DFT results

formula, space group, case, theory, remark, result
CuAuAgSn2 intermetallic, P3m1, -, HISS, -, density of states within about 0.2 eV of the Fermi level 0.333 states/eV per atom
Ta5W intermetallic, Cmmm, -, HSE06, -, density of states within about 0.2 eV of the Fermi level 0.877 states/eV per atom
Ti2TaAl3 intermetallic, Cmmm, uniaxial [100] strain of -1.2%, PBEsol, -, "density of states within about 0.2 eV of the Fermi level 0.676 states/eV per atom; energy relative to the unstrained cell 0.889 meV/atom; uniaxial stress, positive in tension -1.208 GPa"
YTiCu2 intermetallic, P4/mmm, lattice parameters set to YTiRu2 values, HSE12s, -, density of states within about 0.2 eV of the Fermi level 0.519 states/eV per atom; spin polarisation near the Fermi level -9.13 %; largest spin moment on one atom 1.151 μB
magnesium hafnium carbide (MgHf2C), P63/mmc, -, AM05+SOC, -, density of states within about 0.2 eV of the Fermi level 0.675 states/eV per atom
NbZr4CN4, R3m, +3.6% isotropic strain within the (0001) plane, PBEsol, "doubtful: the k-mesh, or the interpolation on it, may be too coarse", density of states within about 0.2 eV of the Fermi level 0.344 states/eV per atom
Ta5Pt intermetallic, Cmmm, -, PBEsol, -, density of states within about 0.2 eV of the Fermi level 0.752 states/eV per atom; shear modulus (Hill average) 80.26 GPa; Young's modulus (Hill average) 215.5 GPa; Poisson's ratio (Hill average) 0.343; longitudinal speed of sound in a polycrystal 4.336 km/s; transverse speed of sound in a polycrystal 2.121 km/s
W2Ti2CN (100), I-4m2, 8.4 Å thick, r2SCAN+SOC, -, density of states within about 0.2 eV of the Fermi level 0.706 states/eV per atom
Ti3Mo3IrAl, R3, -, r2SCAN+D3(BJ), -, density of states within about 0.2 eV of the Fermi level 0.680 states/eV per atom
Ru3CoAl4, I4/mmm, "(100) surface, 6.2 Å film", HSE06, -, density of states within about 0.2 eV of the Fermi level 0.249 states/eV per atom; spin polarisation near the Fermi level 5.29 %; largest spin moment on one atom 1.946 μB
ScGe, Cmcm, +0.8% biaxial strain in the (001) plane, PBEsol, -, "density of states within about 0.2 eV of the Fermi level 0.499 states/eV per atom; mean Fermi velocity 4.500 10⁵ m/s; energy relative to the unstrained cell 1.584 meV/atom; mean in-plane stress, positive in tension 1.579 GPa"
Ni7Al, I4/mmm, -, r²SCAN, -, density of states within about 0.2 eV of the Fermi level 0.959 states/eV per atom; spin polarisation near the Fermi level -59.33 %; largest spin moment on one atom 0.753 μB
chromium ditelluride, Pnnm, -1% isotropic strain within the (001) plane, r²SCAN, not the ground state, "density of states within about 0.2 eV of the Fermi level 0.556 states/eV per atom; largest spin moment on one atom 3.101 μB; energy relative to the unstrained cell 2.120 meV/atom; mean in-plane stress, positive in tension -1.309 GPa"
Ta2Pd3Pt3, Pmmm, -, AM05, -, density of states within about 0.2 eV of the Fermi level 0.356 states/eV per atom
PdIn intermetallic, Pnma, -, WC, -, density of states within about 0.2 eV of the Fermi level 0.404 states/eV per atom
NbCo intermetallic, Pmma, -, HSE06, -, density of states within about 0.2 eV of the Fermi level 0.640 states/eV per atom; mean Fermi velocity 4.549 10⁵ m/s
molybdenum iridium germanide (MoIrGe), Imma, -, WC, -, density of states within about 0.2 eV of the Fermi level 0.585 states/eV per atom
nickel tin oxide (NiSnO2), P63/mmc, -, LDA+SOC, not the ground state, "density of states within about 0.2 eV of the Fermi level 0.647 states/eV per atom; largest spin moment on one atom 1.055 μB; largest orbital moment on one atom, in size 0.101 μB"
TiNi4Pt intermetallic, F-43m, -, PBEsol, -, density of states within about 0.2 eV of the Fermi level 1.029 states/eV per atom; shear modulus (Hill average) 113.3 GPa; Young's modulus (Hill average) 293.0 GPa; elastic constant C11 375.5 GPa; elastic constant C12 165.7 GPa; elastic constant C44 119.3 GPa
yttrium iron carbide (Y2FeC2), C2/m, -, MS-PBEl, "doubtful: the cells may be in different spin or electronic states, so their differences needn't come from the stated change", density of states within about 0.2 eV of the Fermi level 0.530 states/eV per atom; spin polarisation near the Fermi level 15.67 %; largest spin moment on one atom 0.900 μB
Al3Ga2N3P2, R3m, external pressure of 2.5 GPa, WC, -, density of states within about 0.2 eV of the Fermi level 0.097 states/eV per atom
Zr3PdAl3Si2, P-62m, -, HSE06, -, density of states within about 0.2 eV of the Fermi level 0.509 states/eV per atom; shear modulus (Hill average) 60.64 GPa; Young's modulus (Hill average) 159.3 GPa; elastic constant C11 194.6 GPa; elastic constant C12 111.5 GPa; elastic constant C13 114.1 GPa
RuCoIr6 intermetallic, P4/mmm, external pressure of 2.5 GPa, LAK, -, density of states within about 0.2 eV of the Fermi level 1.035 states/eV per atom
Au2ZnAl2, Pmmn, -, LDA, -, density of states within about 0.2 eV of the Fermi level 0.231 states/eV per atom